Compound; Symmetry; Functional; Calculated bandgap energy [eV]
γ-MnO(OH); -; HSE06; 3.24
calcite CaCO3; -; GW (G0W0@r²SCAN); 8.76
Ta2NbWC4; P4mm; HSE06; 0.00
Zr2SiGeO8; Pmma; N12; 1.61